{"compound": "double perovskite Cs₂NaYBr₆", "system": "missing Br atom (V_{Br})", "method": "the study of a defect in DD-RSH-CAM (with r2SCAN+rVV10's lattice and size correction)", "defect acceptor ionization energy EA − EV from DD-RSH-CAM [eV]": 6.13, "deepest defect level from the nearest band edge (DD-RSH-CAM) [eV]": 1.82, "EC − ED of the anion vacancy (DD-RSH-CAM) [eV]": 1.82}